* C10H10O2 (P-1): r2SCAN+rVV10 mean Bader charge (C) 0.13 e, mean Bader charge (H) 0.12 e, mean Bader charge (O) -1.23 e
* Y2Ir3ZnGe4 (P-4m2): DFT (r2SCAN) shear modulus 31.9 GPa, Young's modulus 89.4 GPa, Poisson ratio 0.40, density 10.3 g/cm³, hydrostatic bulk modulus 147 GPa, universal anisotropy index 0.54